| Compound | Symmetry | Theory | Result |
|---|---|---|---|
| CaHfO6Sc2 | #148 | PBEsol+U | unit cell volume (hexagonal axes) 413.6 Å³; number of formula units Z 3 |
| cubic GeTe | Fm-3m | GGA-PBEsol | unit cell volume (8 atoms) 206.1 Å³; volume per atom 25.76 Å³ |
| In2Al3Sb5 | R3m | GGA-PBE | unit cell volume (hexagonal axes) 976.5 Å³; number of atoms in the cell 30 |
| CaCs2Te4Zn2 | #72 | r²SCAN | unit cell volume 1415 Å³; number of atoms in the cell 36 |
| Ba4Cu3O8Tl | #139 | r²SCANh | unit cell volume 530.2 Å³; number of atoms in the cell 32 |
| MgSn2ZnTe4 | Pmm2 | PET-OMAD-S (machine-learned potential) | unit cell volume (8 atoms) 273.9 Å³ |
| Ba2WO3F4 | Cc | r²SCAN+rVV10 | unit cell volume 616.8 Å³; number of atoms in the cell 40 |
| Sm2Ti2O7 | Fd-3m | HSE06 | unit cell volume 1063 Å³; number of atoms in the cell 88 |
| Ac2HfN2S2 | #139 | GGA-PBEsol | unit cell volume (14 atoms) 273.7 Å³ |
| bixbyite gallium oxide | - | LC-ωPBE+SOC | unit cell volume 781.7 Å³; number of atoms in the cell 80; volume per atom 9.771 Å³ |
| KF2 | R-3m | GGA-PBEsol | unit cell volume (hexagonal axes) 374.6 Å³; number of atoms in the cell 18 |
| Ni4O8Sr | #166 | r²SCAN+U | unit cell volume (hexagonal axes) 498.4 Å³; number of formula units Z 3 |
| As3CsMg4 | #123 | PBEsol+D3(BJ) | unit cell volume (Z = 1) 199.0 Å³; volume per atom 24.88 Å³ |
| FeNiPt2 | #156 | EAM (force field) | unit cell volume (Z = 1) 51.67 Å³ |
| Sr2UAg2S5 | C2/m | MACE-MPA-0 (machine-learned potential) | unit cell volume (20 atoms) 482.5 Å³; volume per atom 24.12 Å³ |
| PbSeTe4Zn4 | #160 | LDA | unit cell volume (hexagonal axes, Z = 3) 850.5 Å³; volume per atom 28.35 Å³ |
| Cr2(SO4)3 (chromium(III) sulfate) | #148 | PET-OMATPES (a learned potential that was trained on r²SCAN), at its own relaxed structure and not DFT's | unit cell volume (hexagonal axes, Z = 6) 1255 Å³ |
| Al6ScY2Zn6 | #69 | HISS | unit cell volume (Z = 4) 1079 Å³; volume per atom 17.98 Å³ |
| BaCa2CuSr | #123 | PBEsol+D3(BJ) | unit cell volume (5 atoms) 189.3 Å³ |
| BaGaNi2 | #166 | r²SCAN | unit cell volume (hexagonal axes) 249.4 Å³; number of formula units Z 3 |
| Hg2PbS3TeZn | #25 | r²SCAN | unit cell volume (8 atoms) 229.1 Å³; volume per atom 28.63 Å³ |
| Li3SbSe4 | #215 | HSE06 | unit cell volume 259.8 Å³; number of atoms in the cell 8; volume per atom 32.47 Å³ |
| B2Se4Zn | #7 | r²SCAN+rVV10 | unit cell volume 258.3 Å³; number of formula units Z 2; volume per atom 18.45 Å³ |
| fluorite-type PtSn2 | - | HSE06 | unit cell volume 270.5 Å³; number of atoms in the cell 12 |
| MnFeSi3 | Pcc2 | r²SCAN | unit cell volume (20 atoms) 241.4 Å³ |
| CaGeHg | #62 | LDA | unit cell volume 260.9 Å³; number of formula units Z 4 |
| Sc2AlSe | R-3m | r²SCAN | unit cell volume (hexagonal axes, Z = 3) 253.6 Å³; volume per atom 21.13 Å³ |
| FInO3Se | #2 | SevenNet-0 (machine-learned potential) | unit cell volume 187.2 Å³; number of atoms in the cell 12 |
| CdSnP2 | P3m1 | GGA-PBEsol | unit cell volume 101.4 Å³; number of formula units Z 1 |
| Mg2Si | Fm-3m | r²SCAN | unit cell volume 254.6 Å³; number of formula units Z 4 |
| FK2N2 | #12 | optPBE-vdW | unit cell volume 189.9 Å³; number of formula units Z 2 |
| As2Ca2Sr | #164 | r²SCAN | unit cell volume 153.6 Å³; number of atoms in the cell 5 |